Computed values

- tetragonal W3MoO12 (space group I4mm): PET-MAD-S 1.6 (machine-learned potential) cell volume 447.8 Å³, number of atoms in the cell 32, volume per atom 13.99 Å³
- trigonal Bi2Ge2Se5 (space group P-3m1): r²SCAN+rVV10 cell volume 233.0 Å³, number of atoms in the cell 9
- rhombohedral RbCuF6 (space group R-3): PET-MAD-S 1.6 (machine-learned potential) cell volume (hexagonal axes) 359.1 Å³, number of atoms in the cell 24, volume per atom 14.96 Å³
- tetragonal Pb4SnTe5 (space group I4/mmm): DFT-PBE cell volume 700.9 Å³, number of formula units Z 2
- trigonal CdZnO2 (space group P3m1): DFT-PBE cell volume (4 atoms) 57.85 Å³
- rhombohedral BaAl2HfO6 (space group R-3): vdW-DF2 cell volume (hexagonal axes) 462.6 Å³, number of atoms in the cell 30
- orthorhombic LaAu2Cd2 (space group Fmmm): DFT-HSE06 cell volume 474.3 Å³, number of formula units Z 4
- cubic TaNi3 (space group Pm-3m): MS2 cell volume 47.66 Å³, number of atoms in the cell 4
- monoclinic Ca4Mg2As2BiSb (space group Cm): DFT-PBEsol cell volume (20 atoms) 551.8 Å³, volume per atom 27.59 Å³
- orthorhombic Ba2Au4ZnGaIn2 (space group C222): r²SCAN+SOC cell volume (Z = 2) 490.6 Å³
- tetragonal In4PAsN2 (space group P-42m): SG4 cell volume (Z = 1) 163.9 Å³, volume per atom 20.49 Å³
- Heusler LuNi2Sn (space group Fm-3m): DFT (LDA) cell volume (Z = 4) 241.9 Å³, volume per atom 15.12 Å³
- LuZnPSe (space group P63mc): r²SCAN+rVV10 cell volume (Z = 2) 172.3 Å³
- monoclinic Ag5CuSn2 (space group Pm): DFT-PBEsol cell volume 139.9 Å³, number of atoms in the cell 8, volume per atom 17.49 Å³
- zinc telluride: OFR2 cell volume 222.1 Å³, number of formula units Z 4
- orthorhombic LiLaNp2O8 (space group Cmmm): DFT-r2SCAN cell volume (Z = 2) 353.5 Å³